Calculated properties

- ScZnIn2, (001) film, about 7 Å thick ({0001} on the underlying hexagonal axes), with Hg for the outermost In: WC N(E) within ~0.2 eV of E$_{F}$ 0.582 states/eV per atom
- monoclinic Pt$_{2}$Ni$_{3}$B$_{2}$ (C2/m, monoclinic), at 3 GPa: PBEsol volume 10.2 Å3/atom
- hexagonal molybdenum(IV) telluride (P$\bar{6}$m2, hexagonal): r²SCAN+rVV10 density-of-states mass of conduction electrons 2.5 m_e, effective density of states for electrons at T = 300 K 1e+20 cm^-3, CB1–CB2 separation 0.01 eV, m$_{h}$ 2.0 m_e, hole density-of-states effective mass 1.6 m_e, N$_{V}$ (300 K) 5e+19 cm^-3
- orthorhombic LaScPd$_{4}$ (Cmcm, orthorhombic): r²SCAN main component V$_{zz}$ of the EFG tensor at La -12.7 ×10²¹ V/m², electric field gradient asymmetry η at the lanthanum nucleus 0.40, modulus of the lanthanum nuclear quadrupole coupling e²Qq/h 63.3 MHz, highest ν$_{NQR}$(La) 13.3 MHz, main component V$_{zz}$ of the EFG tensor at Sc -0.57 ×10²¹ V/m², electric field gradient asymmetry η at the scandium nucleus 0.97
- Ca3SiO (Imma), +1% uniaxial strain along [010], other dimensions held: SOGGA strain energy per atom 0.702 meV atom⁻¹, axial stress under uniaxial loading (tensile positive) 1.273 GPa
- cubic VFeNiSi (F$\bar{4}$3m, cubic): r²SCAN ε″ (interband, 0.5 eV) 48, ε″ (interband, 0.75 eV) 42, ε″ (interband, 1 eV) 26, ε″ (interband, 1.25 eV) 19, ε″ (interband, 1.5 eV) 18, ε″ (interband, 2 eV) 19
- orthorhombic bismuth metasilicate (110)/cubic copper niobium sulfide (110) heterojunction: r²SCAN+rVV10 with HSE06 band edges valence-band edge of the film above that of the substrate -1.08 eV
- hexagonal Sc$_{3}$AuC (P$\bar{6}$, hexagonal): r²SCAN average Bader volume of Sc 11.6 Å³, average Bader volume of Au 37.7 Å³, average Bader volume of C 14.5 Å³
- tetragonal BaMgInGa$_{2}$ (I$\bar{4}$m2, tetragonal): r²SCAN (remark: metallic, and in good metals electrons carry most of the heat) bulk modulus divided by modulus of rigidity 1.24, speed of longitudinal sound waves 4.18 km/s, speed of sound (transverse waves) 2.61 km/s, Debye-averaged speed of sound 2.87 km/s, Θ$_{D}$ 291 K, glass limit of κ$_{lat}$ 0.61 W m-1 K-1
- rhombohedral CsBiIn$_{2}$Cl$_{6}$ (R3, rhombohedral): HSE06 computed minimum direct energy gap 3.52 eV, computed SOC-corrected band gap 2.73 eV, computed smallest direct gap including spin–orbit coupling (SOC) 2.76 eV
- LiZnPO4 (R3): r²SCAN formation energy relative to the convex hull 0.0 meV atom⁻¹, E$_{coh}$ 4.88 eV atom⁻¹, theoretical density 3.41 g cm⁻³
- Tb3GaO6 (Cmc21): r²SCAN c$_{V}$(298 K) 0.308 J/(g K)
- monoclinic sodium dodecahydrododecaborate (P2$_{1}$/c, monoclinic): r²SCAN m$_{e}$*[010] 0.54 m_e, electron effective mass at 17° from the normal to the bc plane 0.55 m_e, electron mass 17° off the c-axis 0.59 m_e
- hexagonal Mg$_{2}$PtGa (P6$_{3}$/mmc, hexagonal): r²SCAN theoretical density 7.35 g cm⁻³, signed distance to the hull of all other phases (positive above) -77 meV atom⁻¹, E$_{coh}$ 3.69 eV atom⁻¹, electronic DOS g(E$_{F}$) 0.26 per eV per atom
- monoclinic VBr$_{2}$·2H$_{2}$O (C2/m, monoclinic): r²SCAN+U+rVV10 ΔE to next VB (same spin) 0.19 eV
- tetragonal Cu$_{15}$Nb$_{2}$V$_{3}$S$_{20}$ (P$\bar{4}$2m, tetragonal): r²SCAN modulus of rigidity 27.9 GPa, tensile modulus 69.3 GPa, Poisson's coefficient ν 0.24, theoretical density 4.03 g cm⁻³, modulus of hydrostatic compression 45.2 GPa, universal anisotropic index 0.55
- CsRb2AsCl6 (P21/c): r²SCAN+rVV10 formation energy relative to the convex hull 65 meV atom⁻¹, E$_{coh}$ 3.07 eV atom⁻¹, theoretical density 3.01 g cm⁻³
- maricite-type AgMgVO$_{4}$, F$_{O}$ defect, site 4c at 0.38 0.25 0.71: HSE06 (0/1+) CTL above the VBM 2.21 eV, (0/1+) CTL below the CBM 1.61 eV
- rhombohedral AgInTeSe (R3m, rhombohedral): r²SCAN+rVV10 (remark: without LO-TO splitting) highest optical phonon frequency at Γ 177 cm^-1
- tetragonal AgAlGeS$_{4}$ (I$\bar{4}$, tetragonal), -1% uniaxial strain along [001]: PBEsol average transverse strain 0.471 %
- orthorhombic LiMg$_{3}$(PO$_{4}$)(P$_{2}$O$_{7}$) (Pnma, orthorhombic): r²SCAN main component V$_{zz}$ of the EFG tensor at Li 0.161 ×10²¹ V/m², electric field gradient asymmetry η at the lithium nucleus 0.31, modulus of the lithium nuclear quadrupole coupling e²Qq/h 0.156 MHz, highest ν$_{NQR}$(Li) 0.079 MHz
- tetragonal Ta$_{9}$VO$_{25}$ (I$\bar{4}$, tetragonal), native vanadium interstitial: r²SCAN with HSE06 band edges (remark: further charges may be stable) PL FWHM (300 K, electron capture, initial charge +4) 0.74 eV
- cubic inverse perovskite Ca$_{3}$GeO, As$_{Ge}$ defect, in the growth that favours it most: r²SCAN with HSE06 band edges (remark: further charges may be stable) ΔH$_{f}$ (E$_{F}$ = E$_{VBM}$ + E$_{g}$/2) 0.37 eV
- trigonal CsTlUBr$_{6}$ (P$\bar{3}$1c, trigonal): r²SCAN+U main component V$_{zz}$ of the EFG tensor at Cs 0.98 ×10²¹ V/m², electric field gradient asymmetry η at the cesium nucleus 0.00, modulus of the cesium nuclear quadrupole coupling e²Qq/h 0.082 MHz, highest ν$_{NQR}$(Cs) 0.017 MHz, main component V$_{zz}$ of the EFG tensor at Tl 4.14 ×10²¹ V/m², electric field gradient asymmetry η at the thallium nucleus 0.00